Q: What does r²SCAN give for HfV2Ga4 (I4/mmm)?
A: The rms displacement along one axis at 298 K (Hf) is 0.070 Å, the rms displacement along one axis at 298 K (V) is 0.063 Å and the rms displacement along one axis at 298 K (Ga) is 0.074 Å.

Q: What does PET-OMat-S (machine-learned potential) give for CuPdTiHf (P4mm, #99) (remark: without LO-TO splitting)?
A: The top optical phonon is 253 cm-1.

Q: What does PBEsol give for NiPt2Fe (P4/mmm, #123) (shear strain of +6.75% between the [110] and [001] directions)?
A: The density of states within about 0.2 eV of the Fermi level is 0.866 states/eV per atom, the mean Fermi velocity is 3.331 10⁵ m/s, the spin polarisation near the Fermi level is -50.56 %, the largest spin moment on one atom is 3.161 μB, the energy relative to the unstrained cell is 24.92 meV/atom and the shear stress is 8.937 GPa.

Q: What does r²SCAN give for BiGaO3 (Pc)?
A: The electronic permittivity by r2SCAN is 5.04.

Task: estimate the r²SCAN result for Ba3Ge6O12N2 (P-3, #147) (at a temperature of 600 K).
Answer: lattice thermal conductivity (a) 1.3 W/(m K), lattice thermal conductivity (b) 1.3 W/(m K) and lattice thermal conductivity (c) 0.78 W/(m K)

Q: What does r2SCAN+U give for BaLa2Mn2O7 (I4/mmm) (remark: metallic, and in good metals electrons carry most of the heat)?
A: The bulk over shear modulus is 2.03, the longitudinal sound speed is 6.23 km/s, the transverse sound speed is 3.40 km/s, the mean sound speed is 3.79 km/s, the Debye temperature is 475 K and the minimum lattice thermal conductivity is 1.3 W/(m K).

Task: estimate the r2SCAN+rVV10 result for Sn2ZrF8 (C2/m, #12).
Answer: gap slope with pressure -121 meV/GPa, calculated gap slope with log volume 2.38 eV, calculated least direct gap slope with log volume 2.89 eV and hydrostatic bulk modulus 19.6 GPa

Q: What does LDA give for CsK3AuCl3 (Pm-3m)?
A: The mean electronic relative permittivity is 2.901, the long-wavelength refractive index (mean over directions) is 1.703 and the birefringence (extraordinary less ordinary index) is 0.000.

Q: What does r2SCAN with HSE06 band edges give for interstitial Al (Al_i) in beta-SiC (in the growth environment that most promotes this defect) (remark: further charges may be stable)?
A: The formation energy with Fermi level at valence band top (charge +3) is 1.03 eV and the formation energy with Fermi level at valence band top (charge +2) is 2.72 eV.

Q: What does HISS give for Ta2Se3 (P21/m, #11) ((001) in-plane biaxial strain of +3%, no out-of-plane cell relaxation)?
A: The calculated band gap is 0.00 eV.

Q: What does r²SCAN give for Al4InCuSe8 (C2, #5) (at a temperature of 300 K)?
A: The frequency below which heat is carried (50%) is 34 cm-1 and the frequency below which heat is carried (90%) is 56 cm-1.

Q: What does r2SCAN+rVV10 give for Ta4RuCo2Se12 (C2/m, #12)?
A: The site moments (Ru) is 1.01 μB.

Task: estimate the HSE06 result for MoAl6Cd4O16 (I-43m, #217).
Answer: electronic permittivity 2.85, refractive index 1.69, birefringence 0.000, reflectance below the gap 0.066 and electronic polarisability 35.6 Å³ per formula unit

Task: estimate the r²SCAN result for the (101) facet of Mn2TaHf (P4/mmm, #123) (terminated by half a layer of Ta over Mn).
Answer: work function 4.12 eV

Task: estimate the r2SCAN+rVV10 result for the tetragonal CdGeAs2(110)/tetragonal AgInS2(110) interface (remark: not checked against measurements).
Answer: valence offset (film less substrate) 0.63 eV and conduction offset (film less substrate) -0.04 eV

Q: What does r2SCAN with HSE06 band edges give for HfRu/CdTe(110) (remark: this method failed its lab check)?
A: The electron barrier is 0.09 eV and the hole barrier is 1.16 eV.

Q: What does r2SCAN+rVV10 give for HoBr2F (P63/mmc)?
A: The volume is 23.2 Å³/atom.

Q: What does r2SCAN+rVV10 give for InGe3Te (P63mc, #186)?
A: The bulk modulus is 38 GPa.

Q: What does r²SCAN give for In2AgLiS4 (I-4, #82)?
A: The energy above hull is 0.0 meV/atom, the cohesive energy is 3.49 eV/atom and the density is 4.13 g/cm³.

Task: estimate the r²SCAN result for AgTa2O6 (C2/m).
Answer: electron density of states mass 3.5 m_e, effective density of conduction states at 300 K 1.6e+20 per cm³, distance to the next conduction band of its spin 3.33 eV, hole mass 1.2 m_e, hole density of states mass 4.2 m_e and effective density of valence states at 300 K 2.2e+20 per cm³

Task: estimate the HSE06 result for Mg2GeO4 (Fd-3m, #227) (under uniaxial strain of -3% in the [001] direction).
Answer: calculated smallest direct gap 5.329 eV, energy relative to the unstrained cell 6.442 meV/atom and uniaxial stress, positive in tension -6.782 GPa
When Mg2GeO4 (spinel, Fd-3m) is measured, the optical gap is 5.1 eV (film, spectroscopic ellipsometry).

Q: What does r²SCAN give for L21 SnMnPd2?
A: The net moment is 1.09 μB/atom.
Experiment gives it a saturation moment per atom of 1.05 μB (ground state).

Task: estimate the r²SCAN result for CuRu3Zr4 (Pmmm, #47).
Answer: nearest neighbours (Zr–Cu) 2.82 Å and nearest neighbours (Zr–Ru) 2.82 Å

Q: What does r2SCAN with spin–orbit coupling give for valence-band holes in PbRb2Cl6 (Fm-3m, #225)?
A: The Seebeck coefficient at 300 K (doping 1e+18 per cm³) is 722 μV/K, the Seebeck coefficient at 300 K (doping 1e+19 per cm³) is 524 μV/K, the Seebeck coefficient at 300 K (doping 1e+20 per cm³) is 327 μV/K and the Seebeck coefficient at 300 K (doping 1e+21 per cm³) is 141 μV/K.